Compound & Symmetry & System & Theory & Remark & Result & measured \\
\hline
NbPt9In2 & P4/mmm & - & r2SCAN meta-GGA & - & absorption cross section per particle volume (C_abs/V) for a small sphere immersed in water, 400 to 700 nm 9.5 μm²/μm³; absorption cross section per particle volume (C_abs/V) for a small sphere immersed in water, 700 to 1350 nm 2.6 μm²/μm³ & - \\
beryllium (Be) & R-3m & - & vdW-DF3-opt2 & - & crystal density 1.92 g/cm^3; energy above the convex hull of competing phases 20 meV/atom; electronic DOS g(EF) 0.05 per eV per atom & Be (P63/mmc): density = 1850 kg/m³ (at STP) \\
PtTi15O32 & P1 & V_O (q = 0) defect, O-rich limit & r2SCAN meta-GGA & - & E_form 2.2 eV & - \\
La3GaSe6 & Cmc21 & - & r²SCAN+rVV10 & - & ΔHf -1.9 eV/atom & - \\
Ba4Mn3HfO12 & R-3m & - & r²SCAN+U & - & hull distance 0.0 meV/atom; crystal density 6.75 g/cm^3; DFT+SOC formation energy -2.859 eV/atom & - \\
La6Sb4O12Te3 & Fd-3m & - & r2SCAN meta-GGA & - & size of the Sb NMR quadrupolar coupling CQ 425 MHz; Sb NQR frequency ν_NQR (highest line) 127 MHz; Vzz at the O nucleus 6.30 ×10²¹ V/m²; electric field gradient asymmetry η at the oxygen nucleus 0.19; size of the O NMR quadrupolar coupling CQ 3.90 MHz; O NQR frequency ν_NQR (highest line) 1.16 MHz & - \\
cubic CoSi(100) on face-centered cubic Ag(100) & - & - & r²SCAN+rVV10 & - & interfacial work of separation 2.19 J m-2; shortest interfacial contact distance 2.45 Å; Φ(CoSi) − Φ(Ag) 0.279 eV & - \\
La4AcNi2Pd2In & P2/m & - & r2SCAN meta-GGA & - & ΔHf -0.5 eV/atom & - \\
Pt3Pd2 & P-3m1 & on the lattice of Pt3Au2 & r2SCAN meta-GGA & - & calculated band-gap energy 0.0 eV & - \\
Pd6CuGa5 & P2/m & (001) slab, 12.3 Å thick film & HSE12s & doubtful: it includes the strain energy of another functional's geometry & surface energy 1.0 J m-2 & - \\
C18H28N4O2S2Si & P-1 & - & r²SCAN+rVV10 & - & bulk modulus B0 12 GPa & - \\
F-43m ZnSe(100) on F-43m GaAs(100), fit 2 & - & - & r²SCAN+rVV10 with HSE06 band edges & - & valence band offset ΔEv (positive if lower in GaAs) -0.61 eV & the interface of GaAs with ZnSe: valence band offset = 0.96 eV (in size) \\